Q: What does r2SCAN+rVV10 give for C<sub>10</sub>H<sub>8</sub>N<sub>2</sub>S<sub>2</sub> [P2<sub>1</sub>/c]?
A: The cell volume V (Z = 2) is 459.4 Å³ and the volume per atom is 10.44 Å³.